Computed values

## HfOs2 (P63/mmc)
r²SCAN results
Im ε_inter at ħω = 0.5 eV: 129
Im ε_inter at ħω = 0.75 eV: 76
Im ε_inter at ħω = 1 eV: 61
Im ε_inter at ħω = 1.25 eV: 52
Im ε_inter at ħω = 1.5 eV: 39
Im ε_inter at ħω = 2 eV: 34

## CaC2-type LuC2 (I4/mmm)
r²SCAN results
Im ε_inter at ħω = 0.5 eV: 1.7
Im ε_inter at ħω = 0.75 eV: 0.50
Im ε_inter at ħω = 1 eV: 0.24
Im ε_inter at ħω = 1.25 eV: 0.15
Im ε_inter at ħω = 1.5 eV: 0.11
Im ε_inter at ħω = 2 eV: 0.08